At the HSE06 level, a Co interstitial defect (Co_i) in tetragonal zirconia (remark: further charges may be stable) shows a (3+/2+) defect level above the top of the valence band of 2.20 eV, a (3+/2+) defect level below the bottom of the conduction band of 3.53 eV, a (2+/1+) defect level above the top of the valence band of 3.29 eV, a (2+/1+) defect level below the bottom of the conduction band of 2.44 eV and a (1+/0) defect level above the top of the valence band of 5.31 eV.
At the r2SCAN+rVV10 with HSE06 band edges level, a P-on-S substitution (PS) in rhombohedral molybdenum disulfide (on the 3a site, fractional coordinates 0, 0, 0.42) shows an acceptor ionization energy (0/1−) of 0.08 eV and a (0/1−) defect level below the bottom of the conduction band of 1.34 eV.
According to r2SCAN+rVV10 with HSE06 band edges, a Pm-on-In substitution (PmIn) in InAl4Sb5 (No. 44) (remark: 4f levels left out) has an acceptor ionization energy (0/1−) of 1.46 eV and a (0/1−) defect level below the bottom of the conduction band of 0.14 eV.
At the r2SCAN+rVV10 with HSE06 band edges level, a Hg-on-Cs antisite defect (HgCs) in CsLiHgS2 (No. 67) shows a (1+/1−) defect level above the top of the valence band of 1.10 eV and a (1+/1−) defect level below the bottom of the conduction band of 2.39 eV.
At the DD-RSH-CAM level, a Dy-on-Na substitution (DyNa) in KNa2YSi6O15 (No. 74) (remark: further charges may be stable; 4f levels left out) shows a (2+/1+) defect level above the top of the valence band of 7.70 eV, a (2+/1+) defect level below the bottom of the conduction band of 1.89 eV, a (1+/0) defect level above the top of the valence band of 7.96 eV and a donor ionization energy (1+/0) of 1.63 eV.
At the r2SCAN with HSE06 band edges level, a Pr interstitial (Pr_i) in Pr2(HPO3)3·H2O (No. 14) (remark: 4f levels left out) shows an acceptor ionization energy (0/1−) of 5.18 eV, a (0/1−) defect level below the bottom of the conduction band of 2.24 eV, a (1−/2−) defect level above the top of the valence band of 5.47 eV, a (1−/2−) defect level below the bottom of the conduction band of 1.96 eV, a (2−/3−) defect level above the top of the valence band of 5.73 eV and a (2−/3−) defect level below the bottom of the conduction band of 1.69 eV.
According to r²SCAN, Co on Hf's site in amorphous HfAl2O5 (mean over sites) (remark: the same calculation in HSE06 failed its lab check; a learned potential made the glass) has a (1+/0) defect level above the top of the valence band of 0.37 eV, an acceptor ionization energy (0/1−) of 0.69 eV, a (1−/2−) defect level above the top of the valence band of 2.02 eV, a (2−/3−) defect level above the top of the valence band of 4.41 eV and a (1+/1−) defect level above the top of the valence band of 0.53 eV.
At the HSE06 level, a Si-on-Ga substitution complexed with a Sn-on-Ga substitution (SiGa–SnGa) in IGZO (InGaZnO4) (No. 10) (long-range-ordered alloy) (remark: at or just beyond a band edge in HSE06) shows a (2+/0) defect level above the top of the valence band of 3.03 eV and a (2+/0) defect level below the bottom of the conduction band of -0.05 eV.
At the r²SCAN level, an As-on-N substitution complexed with a B-on-Ga substitution (AsN–BGa) in wurtzite gallium nitride (remark: As_N–B_Ga(+4) may not be converged) shows a (4+/2+) defect level above the top of the valence band of -0.39 eV.
According to HSE06, a P-on-S substitution (PS) in 1T-zirconium disulfide has a (3+/1−) defect level above the top of the valence band of 0.85 eV and a (3+/1−) defect level below the bottom of the conduction band of 0.86 eV.
According to DD-RSH-CAM, a Na-on-Al substitution (NaAl) in 2H-aluminum nitride has a (1−/2−) defect level above the top of the valence band of 2.60 eV and a (1−/2−) defect level below the bottom of the conduction band of 3.87 eV.
According to HSE06, a La-on-Hg substitution (LaHg) in stannite-type Cu2HgGeS4 has a (1+/0) defect level above the top of the valence band of 1.08 eV and a donor ionization energy (1+/0) of 0.00 eV.
At the DD-RSH-CAM level, a Te-on-Zn antisite defect (TeZn) in Zn3TeSe2 (No. 9) (on the 4a site, fractional coordinates 0.03, 0.41, 0.02) shows a (2+/1+) defect level above the top of the valence band of 0.53 eV, a (2+/1+) defect level below the bottom of the conduction band of 2.28 eV, a (1+/0) defect level above the top of the valence band of 1.20 eV, a donor ionization energy (1+/0) of 1.61 eV, an acceptor ionization energy (0/1−) of 1.87 eV and a (0/1−) defect level below the bottom of the conduction band of 0.94 eV.
According to HSE06, Ti on Nb's site in Ba2TmNbO6 (Fm-3m) (remark: 4f levels left out) has a (1+/1−) defect level above the top of the valence band of 0.94 eV and a (1+/1−) defect level below the bottom of the conduction band of 3.56 eV.
At the r2SCAN+rVV10 with HSE06 band edges level, a Cd-on-Y antisite defect (CdY) in CsYCdSe3 (No. 63) shows an acceptor ionization energy (0/1−) of 0.81 eV and a (0/1−) defect level below the bottom of the conduction band of 2.33 eV.
According to DD-RSH-CAM, an O-on-P substitution (OP) in Zn7P10 (No. 43) (Wyckoff site 16b, x = 0.08, y = 0.25, z = 0.21) has a (1+/1−) defect level above the top of the valence band of 1.63 eV and a (1+/1−) defect level below the bottom of the conduction band of 0.44 eV.
According to HSE06, Cl on O's site in BaY2Si2O7F2 (P-1) (site 2i at 0.29 0.55 0.64) (remark: further charges may be stable) has a (1+/1−) defect level above the top of the valence band of 4.98 eV and a (1+/1−) defect level below the bottom of the conduction band of 1.95 eV.
At the HSE06 level, an Y-on-Al substitution complexed with an O interstitial (Y_Al–O_i) in α-alumina (No. 167) (remark: Y_Al–O_i(-2) is lower with its parts further apart) shows a (0/2−) defect level above the top of the valence band of 4.15 eV and a (0/2−) defect level below the bottom of the conduction band of 3.96 eV.
According to HSE06, Mo vacancy in 2H-MoSe2 (P63/mmc) (remark: further charges may be stable; The perfect crystal gains by a distortion that a defect or a carrier set off in another calculation, so it is probably unstable at 0 K, and these numbers are for the undistorted form) has a (1+/0) defect level above the top of the valence band of 0.14 eV, a donor ionization energy (1+/0) of 1.33 eV, an acceptor ionization energy (0/1−) of 0.46 eV, a (0/1−) defect level below the bottom of the conduction band of 1.01 eV, a (1−/2−) defect level above the top of the valence band of 1.14 eV and a (1−/2−) defect level below the bottom of the conduction band of 0.34 eV.
At the HSE06 level, a F-on-O substitution complexed with a La-on-Hf substitution (FO–LaHf) in monoclinic hafnium oxide (remark: the host may rearrange around F_O–La_Hf(+2)) shows a (2+/1+) defect level above the top of the valence band of 0.23 eV and a (2+/1+) defect level below the bottom of the conduction band of 5.46 eV.
According to r2SCAN with HSE06 band edges, a Cl interstitial defect (Cl_i) in ferroelectric lithium tantalate has a (2+/1+) defect level above the top of the valence band of 2.10 eV, a (2+/1+) defect level below the bottom of the conduction band of 3.29 eV, a (1+/1−) defect level above the top of the valence band of 2.59 eV and a (1+/1−) defect level below the bottom of the conduction band of 2.80 eV.